compound, symmetry, case, method, result
Ca4In2N, "I41/amd, No. 141", -, r2SCAN meta-GGA, resistivity rise at 300 K 0.35 % per K; resistivity at 77 K 7.8 μΩ cm; resistivity of 8nm wire along best of three axes at 300 K 46 μΩ cm; current weighted mean free path at 300 K 11 nm; Drude lifetime at 300 K 18 fs; electronic thermal conductivity by Wiedemann Franz at 300 K 18 W/(m K)
C2H12CuN8O8, C2/c, -, r²SCAN+rVV10, electron density of states mass 7.2 m_e; effective density of conduction states at 300 K 4.9e+20 per cm³; distance to the next conduction band of its spin 0.00 eV; distance to the conduction bottom of the other spin 0.05 eV; hole mass 12 m_e; hole density of states mass 7.8 m_e
MnMoS4, "P-6m2, No. 187", -, r2SCAN meta-GGA, mean spins with what they induce (Mn) 2.48 μB
Nb3SBrCl6, "P3m1, No. 156", -, r²SCAN+rVV10, electron density of states mass 6.1 m_e; effective density of conduction states at 300 K 3.8e+20 per cm³; distance to the next conduction band 0.71 eV; hole mass 7.9 m_e; hole density of states mass 11 m_e; effective density of valence states at 300 K 9.1e+20 per cm³
Ni2IrSn4, "C2/m, No. 12", -, r2SCAN meta-GGA, nearest neighbours (Ir–Sn) 2.62 Å; nearest neighbours (Ni–Sn) 2.65 Å
sarcopside Fe3(PO4)2, "P21/c, No. 14", -, r²SCAN+U, log moment slope with log volume 0.05; hydrostatic bulk modulus 94.2 GPa
H4MnP3NS6, "R3, No. 146", -, PET-OMat-S (machine-learned potential), shear modulus (Hill average) 10.74 GPa; Young's modulus (Hill average) 27.05 GPa; elastic constant C11 54.11 GPa; elastic constant C12 9.87 GPa; elastic constant C13 9.05 GPa; elastic constant C33 20.98 GPa
PdAl, "R-3m, No. 166", -, HSE06 hybrid DFT, density of states within about 0.4 eV of the Fermi level 0.260 states/eV per atom
diamond-cubic Ge, -, complex formed by F in an interstitial position and a substitutional In impurity, HSE06 hybrid DFT, metastable transition level above valence band (-1/-2) 0.19 eV; metastable transition level below conduction band (-1/-2) 0.56 eV
PbZrO3, "Pnma, No. 62", conduction electrons, HSE06 + spin-orbit coupling, "highest power factor over relaxation time (with a coefficient of at least 100 microvolt per K, 600 K) 18 ×10¹⁰ W/(m K² s)"
Pd3SnO8, "Pm, No. 6", elements: metals, r2SCAN meta-GGA, energy of the cheapest swap of two unlike atoms -0.06 eV
CuICl2, "P-1, No. 2", -, r²SCAN+rVV10, volume 27.2 Å³ per atom